crystal, space group, system, theory, remark, formation enthalpy [eV]
YMgZn, P-62m, "neutral missing Zn atom, site 1a at 0 0 0, Zn-rich", r²SCAN, -, 1.23
HgZn4Se2Te3, Cm, "neutral H interstitial, 30-atom cell, from the pure elements", optB88-vdW, doubtful: it includes the strain energy of another functional's geometry, 1.44
Mn, Cmcm, "neutral B interstitial, 24-atom cell, from the pure elements", SevenNet-0 (machine-learned potential), -, -0.20
SrPt4ZnSb, P-1, "neutral Pt self-interstitial, 42-atom cell, from the pure elements", rev-vdW-DF2, doubtful: it includes the strain energy of another functional's geometry, 2.96
CsAgBr2Cl, I4/mmm, "neutral Ag vacancy (next to 4 Br and 2 Cl), 30-atom cell, from the pure elements", optPBE-vdW, doubtful, 1.51
BaAu2GaSi, P4/nmm, "neutral missing Si atom, 30-atom cell, from the pure elements", r²SCAN, -, 0.24
rock-salt ZrN, Fm-3m, "neutral Zr vacancy, Zr-rich", r²SCAN, -, 2.55
YZr3N4, C2/m, "neutral missing N atom, N-rich", r²SCAN, -, 3.86
MgTaRh2, I4/mmm, "neutral missing Ta atom, 32-atom cell, from the pure elements", BEEF-vdW, doubtful: it includes the strain energy of another functional's geometry, 1.77
W3Cr2N5, P-6m2, "neutral missing W atom (site 1 of 2), 40-atom cell, from the pure elements", HSE, doubtful: it includes the strain energy of another functional's geometry, -1.49
GeSi11C2, Cm, "neutral missing Si atom (site 11 of 11), 28-atom cell, from the pure elements", HSE, doubtful: it includes the strain energy of another functional's geometry, 2.83
Zr4Pt2N, Fd-3m, "neutral missing N atom, N-rich", r²SCAN, -, 4.42
Sr2Fe2Ge2N, C2/m, "neutral missing N atom, N-rich", r²SCAN, -, 2.50
Nb3Ru5B2, P4/mbm, "neutral missing B atom, 40-atom cell, from the pure elements", optB88-vdW, doubtful: it includes the strain energy of another functional's geometry, 1.37
Zr6ON, R32, "neutral missing Zr atom, site 9d at 0.34 0 0, Zr-rich", r²SCAN, -, 2.94
Y6ZnGeN8, P-42m, "neutral Zn-on-Y antisite (site 3 of 3), 32-atom cell, from the pure elements", GGA-PBEsol, -, 4.70
SrCa2LaIr, P4/mmm, "neutral missing Ca atom (site 2 of 2), 30-atom cell, from the pure elements", r²SCAN, -, 1.41
CrHg5O6, C2/c, "neutral missing Hg atom (site 2 of 3), 24-atom cell, from the pure elements", GGA-PBEsol, -, 1.28
Cd5Sn3Se8, R-3m, "neutral missing Sn atom, 32-atom cell, from the pure elements", MACE-MPA-0 (machine-learned potential), -, 0.91
Zn5S3Te2, Cm, "neutral Te-on-Zn antisite (site 2 of 5), 30-atom cell, from the pure elements", r2SCAN+D4+SOC, doubtful: it includes the strain energy of another functional's geometry, 3.15
Sr2OsH6, Fm-3m, "neutral Os self-interstitial, 72-atom cell, from the pure elements", r²SCAN, -, 4.39
Ir4Cu3O12, Im-3, "neutral Cu-on-Ir antisite, 38-atom cell, from the pure elements", r2SCAN+rVV10, -, 0.67
Zr4GaSnC2, P-6m2, "neutral Sn-on-Ga antisite, 32-atom cell, from the pure elements", r²SCAN, -, -0.28
K2BiPaO6, F-43m, "neutral O vacancy, O-rich", r²SCAN, -, 0.65
L12 NbRu3, Pm-3m, "neutral missing Ru atom, Ru-rich", r²SCAN, -, 2.37
Ba3Ca, Fm-3m, "neutral Ca interstitial, 32-atom cell, Ba-rich", GGA-PBEsol, -, 1.23
SrIr2In9, P6/mmm, "neutral missing In atom (10-fold site), 36-atom cell, from the pure elements", GGA-PBEsol, -, 0.90
rhombohedral BiAlO3, R3c, "neutral Al vacancy, Al-rich", r²SCAN, -, 10.93
Nd2GeO5, P21/c, "neutral missing Nd atom, site 4e at 0.03 0.13 0.23, Nd-rich", r²SCAN, -, 12.44
MoCoNi2, I4/mmm, "neutral interstitial H atom, 36-atom cell, from the pure elements", HSE, doubtful: it includes the strain energy of another functional's geometry, -0.16
TiCo4Al5, P4/mmm, "neutral Co-on-Ti antisite, 40-atom cell, from the pure elements", GGA-PBEsol, -, 0.88
Y2IrGa, P4/mmm, "neutral missing Y atom, 32-atom cell, from the pure elements", GGA-PBEsol, -, 2.58